potassium hexaiodotellurate(IV) [P2_1/c]
functional: r2SCAN shifted to the HSE06 gap with spin–orbit coupling
long-wavelength limit of the optical refractive index n∞: 2.55
high-frequency dielectric constant: 6.51
real refractive index (589 nm): 3.47
long-wavelength birefringence: 0.026
Δn at 589 nm: 0.124
optical absorption edge at 1 μm⁻¹ (direct transitions only): 2.05 eV

Sr2MgH6 [P-3m1]
functional: r2SCAN shifted to the HSE06 gap
long-wavelength limit of the optical refractive index n∞: 2.01
high-frequency dielectric constant: 4.05
real refractive index (589 nm): 2.09
long-wavelength birefringence: 0.022
Δn at 589 nm: 0.030
Abbe no.: 19

Y2NiTiO6 [P2_1/c]
functional: r2SCAN+U shifted to the HSE06 gap
long-wavelength limit of the optical refractive index n∞: 2.13
high-frequency dielectric constant: 4.53
real refractive index (589 nm): 2.18
long-wavelength birefringence: 0.046
Δn at 589 nm: 0.051
Abbe no.: 29

Hf2Se3S3 [Pm]
functional: r2SCAN+rVV10 shifted to the HSE06 gap
long-wavelength limit of the optical refractive index n∞: 2.86
high-frequency dielectric constant: 8.21
real refractive index (589 nm): 3.44
long-wavelength birefringence: 0.390
Δn at 589 nm: 0.967
optical absorption edge at 1 μm⁻¹ (direct transitions only): 1.97 eV

Zn2SiO4 [I-42d]
functional: r2SCAN shifted to the HSE06 gap
long-wavelength limit of the optical refractive index n∞: 1.73
high-frequency dielectric constant: 3.00
real refractive index (589 nm): 1.75
long-wavelength birefringence: 0.015
Δn at 589 nm: 0.015
Abbe no.: 52
lab value: Zn2SiO4 (willemite, R-3): refractive index 1.691 (at 589 nm), size of the birefringence 0.03 (at 589 nm)

Gd5As2O10Br [C2/m]
functional: r2SCAN shifted to the HSE06 gap
long-wavelength limit of the optical refractive index n∞: 2.06
high-frequency dielectric constant: 4.22
real refractive index (589 nm): 2.10
long-wavelength birefringence: 0.073
Δn at 589 nm: 0.079
Abbe no.: 31

BaCaS2 [P63/mmc]
functional: r2SCAN+rVV10 shifted to the HSE06 gap
long-wavelength limit of the optical refractive index n∞: 2.15
high-frequency dielectric constant: 4.64
real refractive index (589 nm): 2.25
long-wavelength birefringence: 0.046
Δn at 589 nm: 0.068
Abbe no.: 17

Fr2LuAgBr6 [Fm-3m]
functional: r2SCAN+rVV10 shifted to the HSE06 gap
long-wavelength limit of the optical refractive index n∞: 1.89
high-frequency dielectric constant: 3.56
real refractive index (589 nm): 1.93
Abbe no.: 29
optical absorption edge at 1 μm⁻¹ (direct transitions only): 4.77 eV
theoretical offset of the absorption onset above the band gap: 0.44 eV

KNaCoBr4 [P2_1/m]
functional: r2SCAN+U+rVV10 shifted to the HSE06 gap
long-wavelength limit of the optical refractive index n∞: 1.73
high-frequency dielectric constant: 2.99
real refractive index (589 nm): 1.76
long-wavelength birefringence: 0.014
Δn at 589 nm: 0.015
Abbe no.: 31

indium(II) sulfide [Immm]
functional: r2SCAN+rVV10 shifted to the HSE06 gap
long-wavelength limit of the optical refractive index n∞: 2.66
high-frequency dielectric constant: 7.07
real refractive index (589 nm): 2.95
long-wavelength birefringence: 0.275
Δn at 589 nm: 0.548
optical absorption edge at 1 μm⁻¹ (direct transitions only): 2.35 eV

Ca2YbSb2 [P-3m1]
functional: r2SCAN+rVV10 shifted to the HSE06 gap
long-wavelength limit of the optical refractive index n∞: 2.83
high-frequency dielectric constant: 8.03
real refractive index (589 nm): 2.95
long-wavelength birefringence: 0.021
Δn at 589 nm: 0.193
optical absorption edge at 1 μm⁻¹ (direct transitions only): 1.69 eV

TlPbYBr6 [P-31c]
functional: r2SCAN+rVV10 shifted to the HSE06 gap
long-wavelength limit of the optical refractive index n∞: 2.00
high-frequency dielectric constant: 3.99
real refractive index (589 nm): 2.07
long-wavelength birefringence: 0.048
Δn at 589 nm: 0.056
Abbe no.: 18